First-principles data

formula, space group, method, result
Pd₃Zn₄, Immm, r2SCAN, unit cell volume 194.7 Å³; number of atoms in the cell 14; volume per atom 13.91 Å³
BaAl₂O₄, I4₁/a, HSE06, unit cell volume (28 atoms) 367.1 Å³; volume per atom 13.11 Å³
NaSr5Mn6O18, P63, r2SCAN, unit cell volume (Z = 2) 690.6 Å³
Hg₃ZnSeSTe₂, Amm2, PBE0, unit cell volume 473.4 Å³; number of atoms in the cell 16
Cd₂SSe, P3m1, PBEsol, unit cell volume (4 atoms) 105.9 Å³
IrGa2, Fm-3m, r2SCAN, unit cell volume 203.2 Å³; number of atoms in the cell 12
NaTl₄Br₃I₂, C2/m, r2SCAN, unit cell volume 761.3 Å³; number of atoms in the cell 20
TiMoSe₄, Cm, LDA, unit cell volume 236.2 Å³; number of formula units Z 2
Fe₂Ga₉, P2₁/c, r2SCAN, unit cell volume (22 atoms) 346.3 Å³; volume per atom 15.74 Å³
Ba₄GeAs₄, P4̄3n, r2SCAN, unit cell volume 2446 Å³; number of formula units Z 8; volume per atom 33.97 Å³
SnGe, C2/m, r2SCAN, unit cell volume 459.6 Å³; number of formula units Z 8
Mg8Se2Te3S3, Pm, MACE-MPA-0 (machine-learned potential), unit cell volume 451.5 Å³; number of atoms in the cell 16
Cu₄Al, P2₁/m, MACE-MPA-0 (machine-learned potential), unit cell volume 123.4 Å³; number of atoms in the cell 10
defect pyrochlore NaSbO₃, -, r2SCAN, unit cell volume (Z = 16) 1080 Å³
Pb3CdTe4, Pmmm, HISS+SOC, unit cell volume 259.9 Å³; number of formula units Z 1
NaCu₂Si₂, I4/mmm, r2SCAN, unit cell volume 156.2 Å³; number of formula units Z 2